First-principles data

[DFT-r2SCAN] MnNaTe2 (space group P-3m1): unit-cell volume (Z = 1) = 108.6 Å³
[MACE-MPA-0 (machine-learned potential)] HfTiS4 (space group P21/m): cell volume = 229.3 Å³, number of atoms in the cell = 12